First-principles data

1. Pb2CsF5 (#139): r²SCAN+rVV10 computed 1L band gap 4.19 eV, computed minimum direct band gap of the monolayer 5.05 eV, computed monolayer band gap with spin-orbit coupling 3.92 eV
2. Zr2NiSe6 (#12): r²SCAN+rVV10 computed 1L band gap 0.00 eV